{"formula": "La6MnGe2S14", "sg": "P3", "xc": "DFT-r2SCAN", "vibrational entropy (50 K) [J/(mol K)]": 74, "vibrational entropy (100 K) [J/(mol K)]": 237, "vibrational entropy (200 K) [J/(mol K)]": 524, "vibrational entropy (298 K) [J/(mol K)]": 727, "vibrational entropy (600 K) [J/(mol K)]": 1109, "vibrational entropy (1000 K) [J/(mol K)]": 1398}
{"formula": "Sc2Ag3Zn4", "sg": "P-3m1", "xc": "DFT-r2SCAN", "energy above hull [meV/atom]": 59, "cohesive energy [eV/atom]": 2.74, "states at Fermi level [per eV per atom]": 0.34, "unenhanced Sommerfeld coefficient [mJ/(mol K²)]": 7.29, "density [g/cm³]": 7.49}
{"formula": "filled skutterudite NdPt4Ge12", "xc": "DFT-r2SCAN", "remark": "4f levels left out", "energy above hull [meV/atom]": 31, "states at Fermi level [per eV per atom]": 0.53, "unenhanced Sommerfeld coefficient [mJ/(mol K²)]": 21.2, "density [g/cm³]": 9.23, "formation energy with spin-orbit coupling [eV/atom]": -0.371}
{"formula": "Ca2NiPt4Sb3", "sg": "P-4m2", "xc": "DFT-r2SCAN", "energy above hull [meV/atom]": 98, "cohesive energy [eV/atom]": 4.61, "states at Fermi level [per eV per atom]": 0.48, "unenhanced Sommerfeld coefficient [mJ/(mol K²)]": 11.3, "density [g/cm³]": 10.1, "formation energy with spin-orbit coupling [eV/atom]": -0.666}
{"formula": "SrLaAgTe2Se", "sg": "Cmcm", "xc": "r2SCAN+rVV10", "vibrational entropy (50 K) [J/(mol K)]": 48.6, "vibrational entropy (100 K) [J/(mol K)]": 121.2, "vibrational entropy (200 K) [J/(mol K)]": 214.8, "vibrational entropy (298 K) [J/(mol K)]": 272.4, "vibrational entropy (600 K) [J/(mol K)]": 376.2, "vibrational entropy (1000 K) [J/(mol K)]": 452.4}
{"formula": "V4C3", "sg": "R-3m", "xc": "DFT-r2SCAN", "energy above hull [meV/atom]": 60, "cohesive energy [eV/atom]": 6.51, "states at Fermi level [per eV per atom]": 0.42, "unenhanced Sommerfeld coefficient [mJ/(mol K²)]": 7.00, "density [g/cm³]": 5.86}
{"formula": "Ag6In3Ga2", "sg": "P-1", "xc": "DFT-r2SCAN", "energy above hull [meV/atom]": 67, "cohesive energy [eV/atom]": 2.71, "states at Fermi level [per eV per atom]": 0.27, "unenhanced Sommerfeld coefficient [mJ/(mol K²)]": 6.9, "density [g/cm³]": 8.62}
{"formula": "Y4ZnInO", "sg": "Cmcm", "xc": "DFT-r2SCAN", "energy above hull [meV/atom]": 93, "cohesive energy [eV/atom]": 4.47, "states at Fermi level [per eV per atom]": 0.45, "unenhanced Sommerfeld coefficient [mJ/(mol K²)]": 7.42, "density [g/cm³]": 5.45}
{"formula": "Ba7Ga(BO3)6", "sg": "R-3", "xc": "DFT-r2SCAN", "energy above hull [meV/atom]": 11, "cohesive energy [eV/atom]": 6.17, "states at Fermi level [per eV per atom]": 0.39, "unenhanced Sommerfeld coefficient [mJ/(mol K²)]": 29.1, "density [g/cm³]": 4.89}
{"formula": "PdCuAsO", "sg": "P4/nmm", "xc": "PBEsol+DMFT", "electronic heat capacity coefficient γ [mJ/(mol K²)]": 10.752}
{"formula": "MgFe6Ga6", "sg": "Immm", "xc": "DFT-r2SCAN", "energy above hull [meV/atom]": 0.0, "cohesive energy [eV/atom]": 3.74, "states at Fermi level [per eV per atom]": 0.39, "unenhanced Sommerfeld coefficient [mJ/(mol K²)]": 11.8, "density [g/cm³]": 7.10}
{"formula": "K2HI", "sg": "Pnma", "xc": "r2SCAN+rVV10", "isochoric heat capacity (50 K) [J/(mol K)]": 46.0, "isochoric heat capacity (100 K) [J/(mol K)]": 65.2, "isochoric heat capacity (200 K) [J/(mol K)]": 78.0, "isochoric heat capacity (298 K) [J/(mol K)]": 86.0, "isochoric heat capacity (600 K) [J/(mol K)]": 95.2, "isochoric heat capacity (1000 K) [J/(mol K)]": 98.0}